r2SCAN+rVV10 run on TaNi in P4/nmm, #129 finished: volume of the conventional unit cell = 56.51 Å³, number of atoms in the cell = 4
r2SCAN+U run on MnV(PO4)2 in P1, #1 finished: unit cell volume (36 atoms) = 438.5 Å³, volume per atom = 12.18 Å³
DFT (PBEsol) run on CaIn2GeO6 in R-3 finished: volume of the unit cell (hexagonal axes, 30 atoms) = 397.5 Å³
hybrid DFT (HSE06) run on wolframite-type scandium niobate finished: unit-cell volume = 138.7 Å³, number of atoms in the cell = 12, volume per atom = 11.56 Å³
MACE-MPA-0 (machine-learned potential) run on CoNi2Cu4 in Immm finished: unit cell volume (Z = 2) = 161.4 Å³
DFT (PBEsol) run on ScZr2ZnCu2Al3 in Amm2, #38 finished: unit cell volume = 298.3 Å³, number of formula units Z = 2, volume per atom = 16.57 Å³
DFT (r2SCAN) run on ErCo4B in P6/mmm, #191 finished: cell volume V (12 atoms) = 145.1 Å³
SevenNet-l3i5 (machine-learned potential) run on TaMoGe2Si2 in C2/m finished: unit-cell volume = 179.3 Å³, number of formula units Z = 2
hybrid DFT (HSE06) run on Ba2CaTeO6 in Fm-3m finished: volume of the unit cell = 592.4 Å³, number of atoms in the cell = 40
r2SCAN+D3(BJ)-ATM run on Cs2BiOF5 in I4mm, #107 finished: cell volume = 396.5 Å³, number of formula units Z = 2
DFT (r2SCAN) run on ReB3 in P-3m1 finished: conventional cell volume (Z = 2) = 67.20 Å³, volume per atom = 8.400 Å³
DFT (r2SCAN) run on TaV2C in Cmcm, #63 finished: unit-cell volume = 188.5 Å³, number of formula units Z = 4
DFT (r2SCAN) run on Sc2(CN2)3 in Pm finished: volume of the conventional unit cell (Z = 7) = 1165 Å³
DFT (r2SCAN) run on GdPdGa2 in Cmcm, #63 finished: volume of the unit cell (Z = 4) = 297.9 Å³
rVV10 run on lead selenide in Cmcm, #63 finished: cell volume (8 atoms) = 238.8 Å³
revPBE+D3 run on tetragonal dimanganese antimonide finished: cell volume = 93.48 Å³, number of formula units Z = 2, volume per atom = 15.58 Å³
DFT (r2SCAN) run on La4RhPd3 in Pmm2, #25 finished: volume of the unit cell (Z = 1) = 200.6 Å³
rigid-ion Morse (force field) run on NiMgTi2O6 in R3, #146 finished: volume of the conventional unit cell (hexagonal axes) = 314.4 Å³, number of formula units Z = 3
PET-OMAD-S (machine-learned potential) run on Pb3CdS2Te2 in C2/m, #12 finished: unit-cell volume = 445.2 Å³, number of formula units Z = 2
DFT (r2SCAN) run on GaAl4N5 in I-4, #82 finished: unit cell volume = 212.1 Å³, number of atoms in the cell = 20, volume per atom = 10.61 Å³
DFT (r2SCAN) run on RbCrSe2 in R-3m finished: conventional cell volume (hexagonal axes) = 298.2 Å³, number of formula units Z = 3
DFT (PBEsol) run on HfPdSi in F-43m, #216 finished: unit cell volume = 215.9 Å³, number of atoms in the cell = 12, volume per atom = 17.99 Å³
PET-MAD-S 1.6+D3(BJ) (machine-learned potential) run on CaSe2 in I4/mmm finished: conventional cell volume (Z = 2) = 156.3 Å³
DFT (r2SCAN) run on Hf2Co2Zn in Immm, #71 finished: volume of the conventional unit cell = 151.6 Å³, number of atoms in the cell = 10